Computed values

DFT-r2SCAN gives cubic LaScMg₄ (F4̄3m, cubic) a reflectance at 450 nm of 61 %, a reflectance at 550 nm of 60 %, a reflectance at 633 nm of 58 % and a reflectance at 650 nm of 57 %.
DFT-r2SCAN gives rhombohedral Sc₂Rh₄GaSn (R3̄m, rhombohedral) a reflectance at 450 nm of 43 %, a reflectance at 550 nm of 41 %, a reflectance at 633 nm of 51 % and a reflectance at 650 nm of 52 %.